Simulation summary

r2SCAN+U gives Co2TeO6 (P42/mnm) a vibrational entropy (50 K) of 2.7 J/(mol K), a vibrational entropy (100 K) of 18.9 J/(mol K), a vibrational entropy (200 K) of 70.2 J/(mol K), a vibrational entropy (298 K) of 121.5 J/(mol K), a vibrational entropy (600 K) of 246.6 J/(mol K) and a vibrational entropy (1000 K) of 352.8 J/(mol K).